First-principles data

Li4CeCu3F12 [Im-3]
functional: r2SCAN+U
calculated band gap: 0.00 eV

Gd3Bi5O12 [I-43m]
functional: DFT-r2SCAN
mean Bader charge (Gd): 2.22 e
mean Bader charge (Bi): 1.78 e
mean Bader charge (O): -1.29 e

TlHg2TcF6 [P2_1/m]
functional: r2SCAN+rVV10
volume: 19.6 Å³/atom

PtAs [P-3m1]
functional: DFT-PBEsol
shear modulus: 30 GPa
Young's modulus: 84 GPa

Ta2Se3 [P2_1/m], (100)-plane biaxial strain: -0.75%
functional: DFT-r2SCAN
volume: 20.1 Å³/atom

Rb3Pd2F7 [I4/mmm]
functional: r2SCAN shifted to the HSE06 gap
refractive index at 589 nm (across c): 1.88
refractive index at 589 nm (along c): 1.73

MgCo3Si7 [R-3c]
functional: DFT-r2SCAN
mean interband ε2 from 800 to 2500 nm: 17

Y2GaAl5 [I4/mmm]
functional: DFT-r2SCAN
volume: 19.0 Å³/atom

MgMo2O7 [P21/c]
functional: DFT-r2SCAN
strongest infrared line: 794 cm-1
strongest infrared line's intensity: 1476 km/mol
total infrared intensity: 7199 km/mol
highest polar longitudinal frequency: 1032 cm-1

Fe4Zn [Fmmm]
functional: DFT-r2SCAN
remark: the magnetic order is undecided
largest atomic moment: 2.79 μB
magnetisation: 2.04 T
size of the spin polarisation at Fermi level: 41 %
lead of parallel spins over the best other order: 3 meV per magnetic atom

VAu4 (110) surface [I4/m], Au-terminated, with Au and V beneath
functional: DFT-r2SCAN
work function: 4.91 eV

Pt(111) on B2O3(01−11) (trigonal boria structure)
functional: r2SCAN+rVV10
spacing: 2.68 Å

YSbS3 [P2_1/m]
functional: r2SCAN+rVV10 and r2SCAN
strongest infrared line: 195 cm-1
strongest infrared line's intensity: 774 km/mol
total infrared intensity: 3380 km/mol
highest polar longitudinal frequency: 332 cm-1

Ca3MnP3 [Imm2]
functional: DFT-HSE06
calculated gap of one spin: 2.21 eV

LiAu2Sn [Fm-3m]
functional: DFT-r2SCAN
remark: doubtful
mean Fermi velocity: 10.89 10⁵ m/s

VSe2/monolayer MoTe2 junction
functional: r2SCAN+rVV10 with HSE06 band edges
remark: this method failed a lab check: a barrier's change between two contacts, against spectra
electron barrier: 1.19 eV
hole barrier: 0.189 eV

Y8Pd24Al [Pm-3m]
functional: DFT-r2SCAN
shear modulus: 50.4 GPa
Young's modulus: 135 GPa
Poisson ratio: 0.34
density: 9.62 g/cm³
hydrostatic bulk modulus: 138 GPa
universal anisotropy index: 0.00

MgCoCrS4 [Imma]
functional: DFT-r2SCAN
Neel temperature: 49 K
mean field temperature: 93 K
Curie Weiss temperature: 30 K
magnon bandwidth: 33 meV
fastest magnon speed: 4.2 km/s
slowest magnon speed: 1.9 km/s

Zr2Au2In (201) surface [P4/mbm], Au-terminated, with Zr beneath
functional: DFT-r2SCAN
outer atoms move out from slab middle (Au): -0.16 Å

CsBaTaS4 [P2_1/m]
functional: r2SCAN+rVV10
band centre from the valence band top (filled shells, S 3p): -1.49 eV

MoSi2(110) [I4/mmm]/Sr2ZnN2(001) [I4/mmm] interface
functional: r2SCAN+rVV10
shortest distance across: 1.92 Å
interface dipole: 2.83 eV

SrLuCuS3 [Cmcm]
functional: DFT-r2SCAN
field gradient Vzz (Sr): 2.10 ×10²¹ V/m²
field gradient's asymmetry (Sr): 0.51
quadrupole coupling size (Sr): 15.5 MHz
highest NQR line (Sr): 2.53 MHz
field gradient Vzz (Lu): -2.72 ×10²¹ V/m²
field gradient's asymmetry (Lu): 0.61

CuHg2BS4 [I-4], S vacancy, in the growth that favours it most
functional: r2SCAN with HSE06 band edges
remark: further charges may be stable
formation energy with Fermi level at valence band top (charge +2): -0.11 eV
formation energy with Fermi level at valence band top (charge 0): 0.49 eV

HfZr2NiAu2Al3 [Amm2]
functional: DFT-r2SCAN
states at the Fermi level per eV per atom of its element (Hf 5d): 0.55
states at the Fermi level per eV per atom of its element (Zr 4d): 0.62
states at the Fermi level per eV per atom of its element (Ni 3d): 0.17
states at the Fermi level per eV per atom of its element (Au 5d): 0.087
states at the Fermi level per eV per atom of its element (Al 3p): 0.22